Simulation summary

ThTa2O7 (space group C2/m) was studied in r2SCAN, where its shear modulus of elasticity equals 57.9 GPa, its tensile modulus equals 158 GPa, its Poisson ratio (ν) equals 0.36, its calculated density equals 9.37 g/cm3, its bulk modulus B equals 182 GPa and its universal elastic anisotropy (A$_{U}$) equals 4.1. Y$_{2}$CuGe$_{4}$O$_{12}$ (space group P$\bar{1}$) was studied in r2SCAN+U, where its formation energy from the elements equals -2.38 eV per atom. SrPdGe3 (space group I4mm) was studied in the RPA on formation and cohesion (on r2SCAN's orbitals), where its E$_{coh}$ (RPA) equals 3.85 eV per atom and its random-phase-approximation (RPA) formation energy equals -0.511 eV per atom. TlCuZrS$_{3}$ (space group Cmcm) (temperature: 300) was studied in r2SCAN, where its κ$_{ph}$ ∥ c (300 K, BTE, r2SCAN) equals 1.98 W/(m K). Within r2SCAN, SnGeSiO$_{6}$ (space group P312) is found to have a static relative permittivity of 11.5. Within r2SCAN, Mn$_{3}$Pd$_{12}$Sn (space group P4/mmm) is found to have a 3d-projected local density of states at the Fermi level per eV per manganese atom of 0.23, a 4d-projected local density of states at the Fermi level per eV per palladium atom of 0.75, a 5s-projected local density of states at the Fermi level per eV per tin atom of 0.16 and a 5p-projected local density of states at the Fermi level per eV per tin atom of 0.28. Within r2SCAN, Zr3AuN (space group #63) is found to have an ω$_{p}$ of 3.19 eV, an rms electron group velocity at E$_{F}$ of 3.28 ×10⁵ m/s, a product of resistivity and mean free path of 17.2 ×10⁻¹⁶ Ω m², a min. plasma freq. of 2.56 eV, a maximum Drude plasma frequency of 3.82 eV and a ρλ along the most favorable axis of 13.4 ×10⁻¹⁶ Ω m². Rb$_{2}$InNpCl$_{6}$ (space group P2$_{1}$/c) was studied in r2SCAN+U, where its J$_{s}$ equals 0.13 T. Within r2SCAN, TiPt$_{8}$ (space group I4/mmm) is found to have an ε″ (interband, 3 eV) of 17 and an ε″ (interband, 5 eV) of 5.4. As measured, unstrained ZnTe (F-43m) has a band gap of 2.26 eV (298 K). Within DD-r2SCANH, ZnTe (space group F-43m) (+4.5% shear strain between [001] and [110]) is found to have a calculated energy band gap of 2.32 eV. Within r2SCAN+rVV10 with HSE06 band edges, a hydrogen interstitial defect in hexagonal antiperovskite Ba$_{3}$SbN (in the growth that favours it most) is found to have an E$_{f}$(q = +1, E$_{F}$ = E$_{VBM}$) of -0.47 eV and an E$_{f}$(q = -1, E$_{F}$ = E$_{VBM}$) of 1.99 eV. Within r2SCAN, a neutral selenium vacancy defect in Pt$_{2}$Se$_{3}$ (space group C2/m) (Se-rich) is found to have a formation energy of 0.78 eV.